First-principles data

formula	space group	functional	unit-cell volume [Å³]	number of atoms in the cell
Y₂Au₂Zn₃	C2/m	HSE06	278.7	14